Calculated properties

## ZnSn2O2(PO4)2 (Fdd2)
DFT-r2SCAN results
energy above the convex hull: 71 meV atom⁻¹
E_coh: 4.92 eV per atom
mass per unit volume: 4.66 g/cm^3
spin-orbit-corrected formation energy per atom: -2.035 eV per atom

## La2CuAu3Zn4 (P-4m2)
DFT-r2SCAN results
ρλ along the worst axis: 21.0 ×10⁻¹⁶ Ω m²

## tetragonal CdTh(AsO₄)₂ (I-4m2, tetragonal)
DFT-r2SCAN results
average Cd Bader charge: 1.48 e
average Th Bader charge: 2.92 e
average As Bader charge: 2.84 e
average O Bader charge: -1.26 e

## trigonal ordered W₀.₇₅Mo₀.₂₅Te₀.₅SeS₀.₅ (P3m1, trigonal)
r2SCAN+rVV10 results
lightness (L*): 70
a*: 0.00
yellowness (b*): -3
C*: 3

## BaAg₅(11-21) contact to HfSe₃(10-1)
r2SCAN+rVV10 with HSE06 band edges results
remark: this method failed a lab check: a barrier's change between two metals on one substrate
Schottky barrier height for electrons: 0.828 eV
Schottky barrier height for holes: -0.00138 eV

## orthorhombic Mo₄TcSiB₂ (Amm2, orthorhombic)
DFT-r2SCAN results
bulk elastic modulus: 290 GPa

## rhombohedral EuOH (R-3m, rhombohedral), biaxial ε∥ = -4.5%, (0001) plane
DFT-PBEsol results
remark: without LO-TO splitting
highest Γ-point phonon frequency: 969 cm^-1

## monoclinic ordered Zr₀.₅Ti₀.₅Te₂ (C2/m, monoclinic)
r2SCAN+rVV10 results
imaginary part of the interband dielectric function at 0.5 eV: 5.5
imaginary part of the interband dielectric function at 0.75 eV: 17
imaginary part of the interband dielectric function at 1 eV: 23
imaginary part of the interband dielectric function at 1.25 eV: 24
imaginary part of the interband dielectric function at 1.5 eV: 18
imaginary part of the interband dielectric function at 2 eV: 6.9

## monoclinic SrIn₂As₂ (P2₁/m, monoclinic)
r2SCAN+rVV10 results
energy above the convex hull: 41 meV atom⁻¹
E_coh: 3.43 eV per atom
mass per unit volume: 5.61 g/cm^3

## monoclinic RbNbOBr₄ (C2, monoclinic)
r2SCAN+rVV10 results
frequency of the highest phonon mode: 921 cm^-1
highest zone-centre LO frequency: 822 cm^-1
first moment of the normalized phonon density of states: 164 cm^-1
Debye temperature from the mean lattice vibrational frequency: 315 K
width of the widest forbidden frequency range between phonon bands: 411 cm^-1
zero-point energy: 30.6 meV atom⁻¹

## cubic NaLi₃TiS₄ (P-43m, cubic)
DFT-r2SCAN results
number of 3d electrons per titanium atom in filled states: 2.7
number of 3p electrons per sulfur atom in filled states: 5.0
DOS-weighted average of E − E_VBM over occupied S 3p states: -1.35 eV

## orthorhombic La₄RhAu₃ (Pmm2, orthorhombic)
DFT-r2SCAN results
ρλ along the worst axis: 28.9 ×10⁻¹⁶ Ω m²

## tetragonal Ba₂SrAg (P4mm, tetragonal)
DFT-r2SCAN results
DOS near EF (about ±0.2 eV): 0.990 states/eV per atom
mean magnitude of the group velocity on the Fermi surface: 3.193 10⁵ m/s
ħω_p (directional average): 2.607 eV
free-carrier plasma energy in the ab plane: 2.463 eV
ωp ∥ c: 2.875 eV
bulk resistivity × MFP, directional mean: 26.45 10⁻¹⁶ Ω m²

## Cs2MoS4 (Pnma), (101) surface, ending in 2 S over Cs
r2SCAN+rVV10 results
filled surface-state position with respect to the VB maximum: 0.46 eV
mean in-plane tensile surface stress: 0.0 N/m

## rhombohedral LaPd₄ZnAl₂ (R-3m, rhombohedral)
DFT-r2SCAN results
lightness (L*): 83
a*: 6
yellowness (b*): 13
C*: 14

## Ti3SnO8 (Immm), electrons
HSE06 + SOC results
Seebeck coefficient α for a doping density of 1e+18/cm³ at 900 K: -737 uV/K
Seebeck coefficient α for a doping density of 1e+19/cm³ at 900 K: -539 uV/K
Seebeck coefficient α for a doping density of 1e+20/cm³ at 900 K: -345 uV/K
Seebeck coefficient α for a doping density of 1e+21/cm³ at 900 K: -174 uV/K